DFT results

V2Sc4O9 (P-3c1) by r2SCAN+U and HSE06 → high-frequency dielectric constant 4.42, ionic dielectric constant 20.7, index of refraction 2.10, birefringence 0.072, reflectivity below the band gap 0.126, electronic dipole polarizability 21.3 Å³ per formula unit
CuAu-ordered AlGaAs2 (P-4m2) by r2SCAN → high-frequency dielectric constant 9.73, ionic dielectric constant 2.01, index of refraction 3.12, birefringence 0.002, reflectivity below the band gap 0.265, electronic dipole polarizability 16.2 Å³ per formula unit
IrNa2Rb2O4 (P21/c) by r2SCAN and HSE06 → high-frequency dielectric constant 3.34, ionic dielectric constant 4.89, index of refraction 1.83, birefringence 0.137, reflectivity below the band gap 0.085, electronic dipole polarizability 15.9 Å³ per formula unit
Sn2CaS5 (Pmmn) by HSE06 → high-frequency dielectric constant 4.90, index of refraction 2.21, birefringence 0.090, reflectivity below the band gap 0.143, electronic dipole polarizability 28.9 Å³ per formula unit
Cu2BaP2S6 (P-1) by r2SCAN → high-frequency dielectric constant 5.61, ionic dielectric constant 5.70, index of refraction 2.37, birefringence 0.361, reflectivity below the band gap 0.165, electronic dipole polarizability 37.2 Å³ per formula unit
SrZnMnP2O8 (P-1) by HSE06 → high-frequency dielectric constant 2.85, index of refraction 1.69, birefringence 0.036, reflectivity below the band gap 0.066, electronic dipole polarizability 14.5 Å³ per formula unit
leonardsenite (MgAlF5·2H2O) by r2SCAN → high-frequency dielectric constant 1.97, ionic dielectric constant 3.13, index of refraction 1.41, birefringence 0.032, reflectivity below the band gap 0.028, electronic dipole polarizability 6.97 Å³ per formula unit
cerium oxychloride (P4/nmm) by r2SCAN+U and HSE06 → high-frequency dielectric constant 3.98, ionic dielectric constant 11.6, index of refraction 1.99, birefringence 0.059, reflectivity below the band gap 0.110, electronic dipole polarizability 6.82 Å³ per formula unit
W2BaTeO9 (P21) by r2SCAN → high-frequency dielectric constant 4.16, ionic dielectric constant 14.9, index of refraction 2.04, birefringence 0.115, reflectivity below the band gap 0.117, electronic dipole polarizability 22.5 Å³ per formula unit
AgErBaSe3 (Cmcm) by HSE06 → high-frequency dielectric constant 6.38, index of refraction 2.52, birefringence 0.126, reflectivity below the band gap 0.187, electronic dipole polarizability 24.1 Å³ per formula unit
Mo2BaTl2O8 (R-3m) by HSE06 → high-frequency dielectric constant 3.71, index of refraction 1.93, birefringence 0.007, reflectivity below the band gap 0.100, electronic dipole polarizability 26.5 Å³ per formula unit
X2-erbium monosilicate (C2/c) by HSE06 → high-frequency dielectric constant 3.17, index of refraction 1.78, birefringence 0.021, reflectivity below the band gap 0.079, electronic dipole polarizability 10.4 Å³ per formula unit; vs experiment: refractive index = 1.807 (at 589 nm, least principal value)
SnZrSi2O7 (C2) by HSE06 → high-frequency dielectric constant 3.72, index of refraction 1.93, birefringence 0.121, reflectivity below the band gap 0.101, electronic dipole polarizability 16.0 Å³ per formula unit
HP-Bi2O3 (P31c) by HSE06 → high-frequency dielectric constant 6.03, index of refraction 2.46, birefringence 0.035, reflectivity below the band gap 0.178, electronic dipole polarizability 12.0 Å³ per formula unit; vs experiment: Bi2O3 (monoclinic, P21/c): refractive index = 2.45 (at 589 nm, only one index listed)
CaPdB2O6 (R-3) by r2SCAN → high-frequency dielectric constant 5.11, ionic dielectric constant 4.59, index of refraction 2.26, birefringence 0.565, reflectivity below the band gap 0.149, electronic dipole polarizability 14.6 Å³ per formula unit
MoSi2O6 (C2/c) by HSE06 → high-frequency dielectric constant 3.33, index of refraction 1.83, birefringence 0.033, reflectivity below the band gap 0.085, electronic dipole polarizability 11.5 Å³ per formula unit